Computed values

crystal  space group  functional  result  measured
Al7Cu16Er6  No. 225  r²SCAN  vibrational entropy S_vib at T = 50 K 90 J/(mol K); vibrational entropy S_vib at T = 100 K 322 J/(mol K); vibrational entropy S_vib at T = 200 K 705 J/(mol K); vibrational entropy S_vib at T = 298 K 966 J/(mol K); vibrational entropy S_vib at T = 600 K 1453 J/(mol K); vibrational entropy S_vib at T = 1000 K 1818 J/(mol K)  -
BaIrPtGa2  P4/nmm  r²SCAN  formation energy relative to the convex hull 54 meV atom⁻¹; cohesion energy 4.83 eV per atom; density of states at the Fermi level 0.44 per eV per atom; unenhanced Sommerfeld coefficient γ 5.25 mJ/(mol K²); ρ 10.73 g/cm3; ΔHf (incl. SOC) -0.706 eV per atom  -
Ga4Ge2LaRh  No. 123  r2SCAN, harmonic, at constant volume  r²SCAN-calculated harmonic lattice heat capacity Cv at 298 K 191.2 J/(mol K)  -
GePt4Si3Ti4  No. 215  PBEsol  directionally averaged linear coefficient of thermal expansion (CTE) at 300 K 6.484 10⁻⁶/K; average Grüneisen parameter at 300 K 1.555; constant-pressure heat capacity (Cp) at 300 K 271.3 J/(mol K); entropy at 298.15 K 325.6 J/(mol K); optical birefringence (extraordinary minus ordinary) 0.000  -
Ta2Co2Al  P4/mbm  r²SCAN  formation energy relative to the convex hull 164 meV atom⁻¹; cohesion energy 6.03 eV per atom; density of states at the Fermi level 0.34 per eV per atom; unenhanced Sommerfeld coefficient γ 4.00 mJ/(mol K²); ρ 11.69 g/cm3; ΔHf (incl. SOC) -0.241 eV per atom  -
AuCaO2  No. 12  r²SCAN  softest optical mode frequency at q = 0 (negative if unstable) 76.27 1/cm; directionally averaged linear coefficient of thermal expansion (CTE) at 300 K 9.978 10⁻⁶/K; average Grüneisen parameter at 300 K 1.281; constant-pressure heat capacity (Cp) at 300 K 84.28 J/(mol K); entropy at 298.15 K 100.60 J/(mol K)  -
Au4ScV  No. 123  r²SCAN  formation energy relative to the convex hull 2 meV atom⁻¹; cohesion energy 4.25 eV per atom; density of states at the Fermi level 0.23 per eV per atom; unenhanced Sommerfeld coefficient γ 3.30 mJ/(mol K²); ρ 13.99 g/cm3; ΔHf (incl. SOC) -0.541 eV per atom  -
Ba2O4Pt  No. 139  r²SCAN  formation energy relative to the convex hull 62 meV atom⁻¹; cohesion energy 5.03 eV per atom; density of states at the Fermi level 0.44 per eV per atom; unenhanced Sommerfeld coefficient γ 7.21 mJ/(mol K²); ρ 8.06 g/cm3; ΔHf (incl. SOC) -2.039 eV per atom  -
Co2FeTa2  No. 71  PBEsol+DMFT  Sommerfeld coefficient γ 32.115 mJ/(mol K²)  -
As12Fe4Pr  No. 204  r²SCAN  formation energy relative to the convex hull 0.0 meV atom⁻¹; density of states at the Fermi level 0.33 per eV per atom; unenhanced Sommerfeld coefficient γ 13.3 mJ/(mol K²); ρ 7.33 g/cm3; total magnetic moment μ_tot excluding 4f electrons 0.95 μB per formula unit  Sommerfeld coefficient 340 mJ/(mol K²) (filled skutterudite)
Hf2MoPd  No. 123  PBEsol+DMFT  Sommerfeld coefficient γ 6.772 mJ/(mol K²)  -
C3MoNTi3  No. 8  PBEsol+DMFT  Sommerfeld coefficient γ 7.664 mJ/(mol K²)  -